DFT results

formula	symmetry	theory	result
monoclinic Ag$_{3}$InS$_{3}$	P2$_{1}$/c, #14	r2SCAN	mean Ag Bader volume 20.0 Å3; mean In Bader volume 18.2 Å3; mean S Bader volume 25.0 Å3
triclinic C$_{24}$H$_{38}$N$_{4}$NiO$_{4}$P$_{2}$S$_{4}$	P$\bar{1}$, #2	r²SCAN+rVV10	mean N Bader volume 13.8 Å3; mean H Bader volume 6.9 Å3; mean Ni Bader volume 10.1 Å3; mean C Bader volume 9.9 Å3; mean P Bader volume 5.7 Å3; mean O Bader volume 14.4 Å3
rhombohedral BaPdInGa	R3m, #160	r2SCAN	mean Ba Bader volume 30.8 Å3; mean Pd Bader volume 25.4 Å3; mean In Bader volume 30.1 Å3; mean Ga Bader volume 21.7 Å3
tetragonal Pt$_{15}$AgZn$_{4}$	P4/mmm, #123	r2SCAN	mean Pt Bader volume 16.5 Å3; mean Ag Bader volume 13.3 Å3; mean Zn Bader volume 9.7 Å3
La2Zn2Sn3	Cmcm	r2SCAN	mean La Bader volume 24.6 Å3; mean Zn Bader volume 18.6 Å3; mean Sn Bader volume 31.8 Å3
orthorhombic Sc$_{2}$TaCo$_{3}$	Cmmm, #65	r2SCAN	mean Sc Bader volume 10.5 Å3; mean Ta Bader volume 15.4 Å3; mean Co Bader volume 18.1 Å3
cubic SrAu$_{4}$Sn$_{12}$	Im$\bar{3}$, #204	r2SCAN	mean Sr Bader volume 22.0 Å3; mean Au Bader volume 26.3 Å3; mean Sn Bader volume 26.8 Å3
tetragonal LaCu$_{2}$Au$_{4}$	I4/mmm, #139	r2SCAN	mean La Bader volume 19.4 Å3; mean Cu Bader volume 13.0 Å3; mean Au Bader volume 21.0 Å3
BaHfWN4	P21/m	r2SCAN	mean Ba Bader volume 26.8 Å3; mean Hf Bader volume 11.4 Å3; mean W Bader volume 11.8 Å3; mean N Bader volume 17.0 Å3
cubic Y$_{3}$Ru$_{4}$Ge$_{13}$	Pm$\bar{3}$n, #223	r2SCAN	mean Y Bader volume 15.1 Å3; mean Ru Bader volume 18.4 Å3; mean Ge Bader volume 18.8 Å3
monoclinic YIrSi	P2$_{1}$/c, #14	r2SCAN	mean Y Bader volume 14.6 Å3; mean Ir Bader volume 26.3 Å3; mean Si Bader volume 15.0 Å3
tetragonal KLiLaTe$_{4}$	P4/nmm, #129	r²SCAN+rVV10	mean K Bader volume 21.9 Å3; mean Li Bader volume 3.9 Å3; mean La Bader volume 22.4 Å3; mean Te Bader volume 42.3 Å3